Simulation summary

crystal, space group, method, unit cell volume [Å³], number of formula units Z
Na3TaO4, "I-43m, #217", HSE06, 780.8, 8